Simulation summary

formula  space group  functional  calculated band-gap energy [eV]
Cd3Zn2Al  Cmmm  HSE03  0.00
TiV2MoS6  R3  PBEsol+DMFT  0.00